Calculated properties

crystal & space group & case & method & result \\
\hline
TlDyS$_2$ (thallium dysprosium sulfide) & R$\bar{3}$m, no. 166 & - & r2SCAN+rVV10 & r.m.s. amplitude of thermal vibration of Tl along the c-axis at T = 298 K 0.155 angstrom; √⟨u_⊥c²⟩ of Tl at 298 K 0.144 angstrom; r.m.s. amplitude of thermal vibration of Dy along the c-axis at T = 298 K 0.099 angstrom; √⟨u_⊥c²⟩ of Dy at 298 K 0.081 angstrom; r.m.s. amplitude of thermal vibration of S along the c-axis at T = 298 K 0.096 angstrom; √⟨u_⊥c²⟩ of S at 298 K 0.092 angstrom \\
(110) Heusler Fe$_2$CrSi surface & - & terminated by Fe$_2$CrSi over Fe$_2$CrSi & r2SCAN & azimuthally averaged tensile surface stress 0.8 N/m \\
Ag2Zn(CO3)2 & R-3 & at 300 K & r2SCAN & size of cubic forces relative to harmonic forces in per cent for classical thermal motion 14; percent of heat-carrying phonon scattering due to four-phonon processes 30; coherence contribution to lattice thermal conductivity in percent 32 \\
NaTl$_3$Te$_2$ (sodium thallium telluride) & C2/m, no. 12 & - & r2SCAN+rVV10 & formation energy relative to the convex hull 68 meV per atom; cohesive energy per atom 2.66 eV/atom; density 6.82 g/cm3; formation enthalpy with spin-orbit coupling -0.420 eV/atom \\